{"formula": "LaRu2AsN", "sg": "Cmcm, orthorhombic", "xc": "r2SCAN", "conventional cell volume [Å³]": 323.4, "number of formula units Z": 4}
{"formula": "ordered Mg0.5Cd0.5SiAs2", "sg": "I-4, tetragonal", "xc": "r2SCAN", "cell volume V [Å³]": 378.4, "number of atoms in the cell": 16, "volume per atom [Å³]": 23.65}
{"formula": "TaNbN2", "sg": "Pmma, orthorhombic", "xc": "SevenNet-l3i5 (machine-learned potential)", "unit-cell volume [Å³]": 86.99, "number of formula units Z": 2}
{"formula": "B5C2N5", "sg": "P2/c, monoclinic", "xc": "r2SCAN", "cell volume (72 atoms) [Å³]": 678.2, "volume per atom [Å³]": 9.420}
{"formula": "ZrMnSi", "sg": "P-62m, hexagonal", "xc": "r2SCAN", "unit cell volume [Å³]": 146.7, "number of atoms in the cell": 9}
{"formula": "Co2PdSn4", "sg": "R-3m, rhombohedral", "xc": "r2SCAN+SOC", "volume of the conventional unit cell (hexagonal axes) [Å³]": 394.4, "number of formula units Z": 3}
{"formula": "ordered Cr2Ga0.5Al0.5C", "sg": "P-6m2, hexagonal", "xc": "PBEsol", "conventional cell volume [Å³]": 86.49, "number of atoms in the cell": 8}
{"formula": "rock salt LaP", "xc": "MACE-MPA-0 (machine-learned potential)", "unit cell volume [Å³]": 222.3, "number of formula units Z": 4}